DFT results

At the r2SCAN+rVV10 level, the orthorhombic MoO3(100)/cubic LaN(100) interface shows a work of separation of 1.42 J/m², a shortest distance across of 2.63 Å and an interface dipole of 4.00 eV.

At the r2SCAN+rVV10 level, the tetragonal Bi2O2Te(103)/cubic AlAs(110) interface shows a work of separation of 1.15 J/m², a shortest distance across of 1.72 Å and an interface dipole of -0.605 eV.

According to r2SCAN+rVV10, the cubic TiW(110) [bcc (110)]/B2 ErMg(110) interface, fit 3 has a work of separation of 2.94 J/m², a shortest distance across of 2.88 Å and a contact potential of 0.885 eV.

According to r2SCAN+rVV10, the sulvanite-type Cu3TaTe4(100)/tetragonal Cu2HgSiTe4(001) interface has a work of separation of 0.723 J/m², a shortest distance across of 2.58 Å and an interface dipole of -0.436 eV.